Simulation summary

| compound | space group | system | method | remark | result |
|---|---|---|---|---|---|
| La3YCu2O8 | P4mm | - | r²SCAN+U | - | electrons per atom (filled shells, Cu 3d) 9.2; band centre from the valence band top (filled shells, Cu 3d) -3.87 eV; electrons per atom (filled shells, O 2p) 4.9; band centre from the valence band top (filled shells, O 2p) -1.75 eV |
| Ir2PdZn9 | P4/mmm | - | r2SCAN | - | energy of formation -0.3 eV per atom |
| CdSeO4·H2O | P21/c | temp. 300 K | r2SCAN | - | lattice thermal conductivity (a) 1.5 W/(m K); lattice thermal conductivity (b) 1.6 W/(m K); lattice thermal conductivity (c) 1.2 W/(m K) |
| SnSe2 | Fd-3m | - | r²SCAN+SOC | The undoped crystal's own electrons and holes change the coefficient by 10 μV/K or more up to 10¹⁹ per cm³ at 600 K and up to 10²⁰ at 900 K, and the second set's often at heavier doping and lower temperature too. Those values, of which some even have their sign reversed, hang on the gap, and on giving electrons and holes the same relaxation time. r2SCAN usually makes a gap too narrow. HSE06 gives these bands a gap of 0.92 eV | undoped Seebeck coefficient (300 K) -289 μV/K; undoped Seebeck coefficient (600 K) -206 μV/K; undoped Seebeck coefficient (900 K) -169 μV/K |
| Y3SbO7 | P-1 | - | HSE06 | - | calculated least direct gap 5.11 eV; calculated band gap with spin-orbit coupling 5.06 eV; calculated least direct gap with spin-orbit coupling 5.11 eV |
| NiPt2Cu | R-3m | - | r2SCAN | - | quadrupole coupling size (Cu) 10.8 MHz; highest NQR line (Cu) 5.38 MHz |
| Fm-3m NaBr(100) on P63/mmc InGaO3(11-20) | - | - | r²SCAN+rVV10 with HSE06 band edges | - | valence offset (film less substrate) -0.159 eV; conduction offset (film less substrate) 1.88 eV |
| Si(110)/GdSi interface, with interfacial Ti | - | - | r²SCAN with HSE06 band edges | this method failed its lab check; 4f levels left out | electron barrier 0.30 eV; hole barrier 0.82 eV |
| WO3 (tungsten trioxide) | P21/c | (102) surface plane, outermost layer O, subsurface O and W, from the bulk band edges | r2SCAN | - | surface electron affinity 6.8 eV |
| Cr(110)–Ca-terminated CaTiO3(010) interface | - | - | r²SCAN+rVV10 | - | spacing 1.22 Å |
| hexagonal lanthanum oxide | - | chromium at the lanthanum position (Cr_La) | HSE06 | - | transition level above valence band (0/-1) 3.40 eV; transition level below conduction band (0/-1) 1.88 eV; transition level above valence band (-1/-2) 4.38 eV; transition level below conduction band (-1/-2) 0.90 eV; transition level above valence band (-2/-3) 4.67 eV; transition level below conduction band (-2/-3) 0.61 eV |
| NaAgPbF6 | P42nm | - | r²SCAN shifted to the HSE06 gap | - | refractive index at long wavelengths 1.66; electronic permittivity 2.76; refractive index at 589 nm 1.83; birefringence at long wavelengths 0.046; birefringence at 589 nm 0.130; onset of direct absorption at 1 per μm 2.30 eV |
| Pd2PtIn | Pmmn | - | r2SCAN | - | states at the Fermi level 0.39 per eV per atom |
| ZrIrCuAl | F-43m | neutral iridium vacancy (V_Ir), 32-atom supercell, elemental reference states | MACE-MPA-0 (machine-learned potential) | - | defect formation energy 2.0 eV |
| Sr6YSc(BO3)6 | R-3 | - | r2SCAN | - | elastic constant (C11) 128 GPa; elastic constant (C12) 44.1 GPa; elastic constant (C13) 47.8 GPa; elastic constant (C33) 177 GPa; elastic constant (C44) 48.0 GPa; elastic constant (C14) -3.2 GPa |
| Ca5La3Ni2Ti4N12 | Amm2 | - | r2SCAN | - | bulk modulus 129 GPa |
| Ti4Pt2C3 | P4/mmm | (110) surface plane | r2SCAN | - | adsorption energy of F by r2SCAN -2.00 eV |
| Ag2CdSiSe3S | Cm | cadmium vacancy (V_Cd), growth conditions giving the lowest defect formation energy | r²SCAN+rVV10 with HSE06 band edges | further charges may be stable | formation energy with Fermi level at valence band top (charge 0) 1.46 eV; formation energy with Fermi level at valence band top (charge -2) 2.08 eV |
| SbAsTe3 | C2/m | - | r²SCAN+rVV10 | - | bulk modulus 26 GPa |
| Sr3Ga3Al | Imm2 | spin-orbit: if heavy | anisotropic Eliashberg theory in r²SCAN | - | superconducting temperature by anisotropic Eliashberg theory in r2SCAN, with any correction for spin-orbit coupling 1.5 K |
| Cu2SnS2Se | Cmc21 | (110) surface plane, 17.3 Å thick film | r²SCAN+SOC | - | surface ionization energy 5.0 eV |
| VRhIrZn | F-43m | 193Ir Mössbauer parameters | r2SCAN | - | isomer shift against Ir metal (Ir) 0.39 mm/s; quadrupole splitting (Ir) 0.00 mm/s |
| Cu3Au4Al2 | C2/m | - | r2SCAN | - | colour CIELAB (L*) 85; colour CIELAB (a*) 3; colour CIELAB (b*) 8; colour CIELAB (C*) 8 |
| Ca2InRh3O8 | R3m | - | r2SCAN | - | electrons per atom (filled shells, O 2p) 5.0; band centre from the valence band top (filled shells, O 2p) -4.31 eV |
| Pd5SbP | P4/mmm | - | r2SCAN | - | electrons per atom (filled shells, P 3p) 3.5; band centre from the Fermi level (filled shells, P 3p) -5.63 eV |
| Ti4Mn3Ga | P4/mmm | - | r2SCAN | - | log moment slope with log volume 3.90; hydrostatic bulk modulus 135 GPa |
| CoAsS (cobalt sulfarsenide) | P21/c | - | r2SCAN | doubtful: the gap is so narrow that the bands may be crossed or inverted | calculated smallest direct gap 0.644 eV |
| Ba3PaTi2O9 | P-3m1 | - | r2SCAN | - | net moment 0.1 μB per atom |
| CdSnGeAsP | P1 | electron carriers | HSE06+SOC | - | Seebeck coefficient at 300 K (doping 1e+18 per cm³) -83 μV/K; Seebeck coefficient at 300 K (doping 1e+19 per cm³) -168 μV/K; Seebeck coefficient at 300 K (doping 1e+20 per cm³) -80 μV/K; Seebeck coefficient at 300 K (doping 1e+21 per cm³) -28 μV/K |
| DyCdGa | P-62m | - | r2SCAN | - | bulk modulus 77 GPa |
| CsKNa2S2 | P4mm | - | rSCAN | - | calculated band gap 2.8 eV |
| KAlBr4 | Pnna | at 300 K | r²SCAN+rVV10 | - | lattice thermal conductivity 0.36 W/(m K); isotopically pure lattice thermal conductivity 0.36 W/(m K); lattice thermal conductivity in 100 nm grains 0.34 W/(m K); lattice thermal diffusivity 0.30 mm²/s; isochoric heat capacity 1.20 MJ/(m³ K); heat capacity weighted anharmonic linewidth percent of frequency 6.4 |